Calculated properties

compound & space group & system & method & highest power factor over relaxation time (300 K) [×10¹⁰ W/(m K² s)] & highest power factor over relaxation time (600 K) [×10¹⁰ W/(m K² s)] & highest power factor over relaxation time (900 K) [×10¹⁰ W/(m K² s)] \\
\hline
defect chalcopyrite HgGa2Se4 & I-4 & holes & r²SCAN + spin-orbit coupling & 10 & 31 & 48 \\